First-principles data

* tetragonal Sr2Pd3Zn4Ga (#115): r2SCAN ⟨q_Bader⟩(Sr) 1.40 e, ⟨q_Bader⟩(Pd) -0.91 e, ⟨q_Bader⟩(Zn) 0.04 e, ⟨q_Bader⟩(Ga) -0.24 e
* monoclinic Sr2BiFeO6 (#14): r²SCAN+U max. atomic-sphere spin moment m_s 3.95 μ_B, average spin splitting in the highest 1 eV of occupied states 0.012 eV, average spin splitting in the lowest 1 eV of unoccupied states 0.012 eV, energy of the most stable non-altermagnetic spin configuration with respect to the most stable altermagnetic one 0.5 meV per magnetic atom
* Sr3CaBr6Cl2 (C2/m): r²SCAN+rVV10 hole effective mass at 10 degrees from the direction perpendicular to the ab plane 1.1 m₀, hole effective mass along the b axis 5.6 m₀, valence-band hole effective mass at an angle of 10° to a 8.1 m₀
* BaSi2-type BaGe2: HSE06 smallest vertical energy difference, up to 5 eV, between the electron band and the next band near the conduction band edge in HSE06 0.00 eV
* GaAl3BP5 (R3m), +1% biaxial strain in the (0001) plane: r2SCAN E(ε) − E(0) 2.376 meV atom⁻¹, mean in-plane stress σ_∥ (positive = tensile) 1.997 GPa
* triclinic Li6Pu2O7 (#2): r²SCAN+U mean Li Bader volume 3.3 Å³, mean Pu Bader volume 16.9 Å³, mean O Bader volume 18.3 Å³
* monoclinic Li3NiCoMnO6 (#5): r²SCAN+U electron DOS mass m_de 7.6 m₀, N_c at 300 K 5.3e+20 cm^-3, energy offset of the next same-spin conduction band 0.08 eV, effective mass (holes) 3.9 m₀, density of states effective mass of holes 4.7 m₀, hole effective density of states (Nv) at 300 K 2.5e+20 cm^-3
* orthorhombic Li5NAt2 (#71): r2SCAN V_zz at the N nucleus 1.83 ×10²¹ V/m², N quadrupolar asymmetry parameter η_Q 0.35, modulus of the nitrogen nuclear quadrupole coupling e²Qq/h 0.902 MHz, highest N NQR frequency 0.756 MHz, V_zz at the At nucleus 11.5 ×10²¹ V/m², At quadrupolar asymmetry parameter η_Q 0.90
* orthorhombic NiAsTe (#31): r2SCAN V_zz at the As nucleus 16.9 ×10²¹ V/m², As quadrupolar asymmetry parameter η_Q 0.15, modulus of the arsenic nuclear quadrupole coupling e²Qq/h 127 MHz, highest As NQR frequency 63.9 MHz, V_zz at the Ni nucleus 2.22 ×10²¹ V/m², Ni quadrupolar asymmetry parameter η_Q 0.06
* monoclinic Hf2Zr4C3P3 (#15): r2SCAN Hf-5d N(E_F) per eV per Hf atom 0.54, Zr-4d N(E_F) per eV per Zr atom 0.68, C-2p N(E_F) per eV per C atom 0.10, P-3p N(E_F) per eV per P atom 0.18
* orthorhombic ZrInSn (#63): HSE12s computed band-gap energy 0.00 eV
* rhombohedral Al6BP7 (#160): PBEsol computed widest gap in the density of states around E_F 1.015 eV, computed E_LUMO − E_HOMO 1.015 eV
* NiPtHfO6 (P42nm): r²SCAN+U elastic shear modulus 74.3 GPa, E 194 GPa, Poisson's ratio 0.31, volumetric mass density 8.68 g/cm³, B 167 GPa, A^U 1.9
* anti-CdI2-type Ta2C: r2SCAN second-order elastic constant C33 531.2 GPa, second-order elastic constant C44 138.4 GPa, ν_H 0.267, longitudinal wave velocity of the polycrystalline aggregate 5.621 km/s, transverse sound velocity v_t of the polycrystalline aggregate 3.168 km/s, elastic Debye temperature θ_D 437.4 K
* Ca6IrAu (P-31c): r2SCAN reflectivity at 450 nm 51 %, reflectivity at 550 nm 57 %, reflectivity at 633 nm 63 %, reflectivity at 650 nm 64 %
* alpha-Ba2P2O7 (011), half a layer of Ba termination above O, from the bulk band edges: HSE06 valence band maximum below the vacuum level 6.00 eV
* SrBe2As2 (P-3m1): r2SCAN effective hole mass parallel to the ab plane 0.27 m₀, effective mass of holes in the c direction 0.62 m₀
* orthorhombic BaLaAuTeSe2 (#63), missing Se atom: r²SCAN+rVV10 with HSE06 band edges (remark: further charges may be stable) zero-phonon energy for electron capture at a centre of charge +2 1.40 eV, relaxation energy for electron capture in charge state +2 0.78 eV, average phonon energy ⟨ħω⟩ for electron trapping at a defect of charge +2 8 meV, lower bound on the Huang–Rhys factor S for electron capture in charge state +2 97.7, classical barrier for nonradiative electron capture in the +2 charge state 0.12 eV, photoluminescence peak energy for radiative recombination of a conduction-band electron with the defect in charge state +2 0.61 eV
* monoclinic SbSe2 (#12), two-dimensional structure, 1-layer slab: TASK valence band maximum below the vacuum level 5.21 eV
* monoclinic Pb3Sn3SeS5 (#8), under biaxial strain of +0.75% in the (100) plane: MACE-MPA-0 (machine-learned potential) volume 28.1 Å^3/atom
* orthorhombic Li2SiSe3 (#36): r2SCAN volume 23.1 Å^3/atom
* orthorhombic BiIn2IrO8 (#65), at T = 300 K: r2SCAN phonon frequency at which cumulative κ_lat reaches 50% of the total 69 cm^-1, phonon frequency at which cumulative κ_lat reaches 90% of the total 179 cm^-1
* Pt5P2 (C2/c): r2SCAN plasma energy 3.54 eV, √⟨v_F²⟩ 4.35 ×10⁵ m/s, product of electrical resistivity ρ and carrier mean free path λ 18.1 ×10⁻¹⁶ Ω m², lowest free-carrier plasma energy 3.06 eV, ω_p,max 3.93 eV, electrical resistivity times electron mean free path (ρ·λ) for transport along the best axis 14.8 ×10⁻¹⁶ Ω m²
* monoclinic HfTi2NiPd3As4 (#6): r2SCAN n(Pd 4d) per atom summed over filled states 9.1, occupied Pd 4d band center relative to the Fermi level -3.89 eV, n(As 4s) per atom summed over filled states 1.6, occupied As 4s band center relative to the Fermi level -12.18 eV, n(As 4p) per atom summed over filled states 3.8, occupied As 4p band center relative to the Fermi level -4.30 eV
* tetragonal WMoSn (#139), at 1.5 GPa: r2SCAN minimum optical phonon frequency ω_min at the Γ point (imaginary modes negative) 66.36 cm^-1
* tetragonal Ni4Au5 (#139): EAM (force field) (remark: without LO-TO splitting) ω_max(Γ) 180 cm^-1
* monoclinic CaTeO3 (#4): r2SCAN electron DOS mass m_de 3.2 m₀, N_c at 300 K 1.4e+20 cm^-3, energy difference between the first and second conduction bands 0.44 eV, effective mass (holes) 5.3 m₀, density of states effective mass of holes 4.1 m₀, hole effective density of states (Nv) at 300 K 2.1e+20 cm^-3
* BaPb2Co3Ge3O12 (P63): r²SCAN+U (remark: the magnetic order is undecided) maximum local moment m_max 2.49 μ_B, magnetization 0.00 T, energy gain of the FM state over the most stable alternative spin configuration -1 meV per magnetic atom
* α-Al2O3 (#167), defect pair of a Ge dopant on an Al site and a Si dopant on an Al site: r2SCAN transition level (2+/0) above E_v 4.31 eV, transition level (0/2-) above E_v 5.89 eV
* orthorhombic ScIn5 (#65): r2SCAN Sc-3d N(E_F) per eV per Sc atom 0.97, In-5s N(E_F) per eV per In atom 0.11, In-5p N(E_F) per eV per In atom 0.29
* Ca2MnIr4Ge3 (P-4m2): r2SCAN V_zz at the Ca nucleus 0.66 ×10²¹ V/m², Ca quadrupolar asymmetry parameter η_Q 0.20, modulus of the calcium nuclear quadrupole coupling e²Qq/h 0.647 MHz, highest Ca NQR frequency 0.138 MHz, V_zz at the Mn nucleus 0.83 ×10²¹ V/m², Mn quadrupolar asymmetry parameter η_Q 0.00
* monoclinic Ag3FeV2O8 (#15), at T = 300 K: r²SCAN+U phonon frequency at which cumulative κ_lat reaches 50% of the total 61 cm^-1, phonon frequency at which cumulative κ_lat reaches 90% of the total 366 cm^-1